| Crystal | Symmetry | Theory | Result |
|---|---|---|---|
| YMg14Fe | Amm2 | r²SCAN | ρλ figure of merit along the worst transport axis 32.6 ×10⁻¹⁶ Ω m²; current spin polarisation P 17 % |
| Sc4PdInAl2 | R-3m | r²SCAN | ρλ figure of merit along the worst transport axis 22.3 ×10⁻¹⁶ Ω m² |
| Pd2AgSe | Cmcm | r²SCAN | ρλ figure of merit along the worst transport axis 16.2 ×10⁻¹⁶ Ω m² |
| Pd3PtGe | C2/m | r²SCAN | ρλ figure of merit along the worst transport axis 20.7 ×10⁻¹⁶ Ω m² |
| Ir12In2Si7 | P-6 | r²SCAN | ρλ figure of merit along the worst transport axis 49.4 ×10⁻¹⁶ Ω m² |
| Nb2Pt9Zn | P4/mmm | r²SCAN | ρλ figure of merit along the worst transport axis 49.7 ×10⁻¹⁶ Ω m² |
| Au8Zn3 | C2/m | r²SCAN | ρλ figure of merit along the worst transport axis 12.5 ×10⁻¹⁶ Ω m² |
| La2PtSn2 | C2/m | r²SCAN | ρλ figure of merit along the worst transport axis 44.8 ×10⁻¹⁶ Ω m² |